Task: estimate the PBE+U result for Li2MnAs2O7 (C2/c).
Answer: net magnetic moment 0.00 μB per formula unit

Q: What does DFT (PBEsol) give for Co4Cu3 (R-3m) (remark: another spin order may be lower)?
A: The net moment is 6.42 μB/formula unit.

Q: What does HSE06 hybrid DFT give for orthorhombic calcium rhodium oxide CaRh2O4 (Pnma, orthorhombic)?
A: The total spin moment per formula unit is 0.00 μB.

Task: estimate the r2SCAN+rVV10 result for Rb2Pt2CrS4 (Fmmm).
Answer: total spin moment per formula unit 0.00 μB

Q: What does r2SCAN+U+rVV10 give for tetragonal francium nickel chloride Fr2NiCl5 (P4/mmm, tetragonal)?
A: The total spin moment per formula unit is 0.00 μB.

Q: What does r2SCAN+rVV10 give for tetragonal cesium indium aluminum telluride Cs3In2AlTe6 (I4/mcm, tetragonal)?
A: The magnetic moment is 0.00 μB/formula unit.

Q: What does r2SCAN+rVV10 give for orthorhombic molybdenum oxide MoO3 (Pmc21, orthorhombic)?
A: The net moment is 0.00 μB/formula unit.

Q: What does r2SCAN meta-GGA give for monoclinic LiMnGeO4 (P21/m, monoclinic)?
A: The net magnetic moment per f.u. is 0.00 Bohr magnetons.

Task: estimate the HSE06 hybrid DFT result for stannite Cu2ZnSiS4.
Answer: total magnetic moment 0.00 μB/formula unit

Q: What does r2SCAN+rVV10 give for tetragonal bismuth uranium telluride BiUTe (P4/nmm, tetragonal) (remark: the magnetic order is undecided)?
A: The total spin moment per formula unit is 2.90 μB.

Q: What does r2SCAN meta-GGA give for tetragonal Cd5OS4 (I-4m2, tetragonal)?
A: The total spin moment is 0.00 μB per formula unit.

Task: estimate the r2SCAN meta-GGA result for ZnS2O7 (P-1).
Answer: total magnetic moment 0.00 μB per formula unit

Task: estimate the r2SCAN meta-GGA result for orthorhombic Na2CuZnAl3Si2 (Imm2, orthorhombic).
Answer: total magnetic moment 0.00 μB/formula unit

Task: estimate the MGGAC result for cubic lead iron niobium oxide Pb2FeNbO6 (Fm-3m, cubic) (remark: another spin order may be lower).
Answer: M_tot 5.00 μB per formula unit

Q: What does HSE12s give for orthorhombic Sc-Co-Ag-Zn compound ScCoAgZn (Imm2, orthorhombic) (remark: another spin order may be lower)?
A: The net magnetic moment per f.u. is 1.36 Bohr magnetons.

Q: What does r2SCAN+rVV10 give for triclinic SnMoAs22Te12Se24 (P1, triclinic) (remark: the magnetic order is undecided)?
A: The total spin moment per formula unit is 2.03 μB.